DFT results

crystal & symmetry & system & functional & remark & result \\
\hline
orthorhombic Ca₅As₄ & Cmce & - & r2SCAN+rVV10 & - & ΔE_f -1.37 eV atom⁻¹ \\
In2S3 & R-3c & N on S's site & r2SCAN with HSE06 band edges & - & trap level E_t − E_v (3+/2+) 0.78 eV; trap depth E_c − E_t (3+/2+) 0.61 eV \\
tetragonal AgMg₄Y₅ & P4/mmm & - & r²SCAN & - & Y-4d N(E_F) per eV per Y atom 1.21; Ag-4d N(E_F) per eV per Ag atom 0.055 \\
cubic Au₃Ho₃Sb₄ & I4̄3d & - & r²SCAN & - & r2SCAN λ_ep at a hole doping of 0.1 h⁺/atom 0.87; logarithmic average phonon frequency ω_log at 0.1 holes per atom in r2SCAN 8.8 meV; anisotropic T_c at a doping of 0.1 holes per atom (r2SCAN) 5.6 K; r2SCAN superconducting transition temperature at a doping of 0.1 holes per atom 5.5 K \\
monoclinic YLa₃B₄S₁₂ & Pm & - & vdW-DF2 & doubtful: it includes the strain energy of another functional's geometry & ΔE_f -1.39 eV atom⁻¹ \\
Al$_2$Ru$_3$Si$_3$ & P-1, #2 & dysprosium substitutional on ruthenium, most favourable growth environment for this defect, position 2i, (x, y, z) = (0.04, 0.29, 0.42) & r2SCAN with HSE06 band edges & - & formation energy (E_F = E_g/2) 4.29 eV \\
orthorhombic Rh₆TaSb & Pmmn & - & r²SCAN & - & net spin moment 0.00 μB/atom \\
PtIrO4 & P2/m & - & r²SCAN & - & Ir–O nearest-neighbor distance 1.96 Å; Pt–O nearest-neighbor distance 1.99 Å \\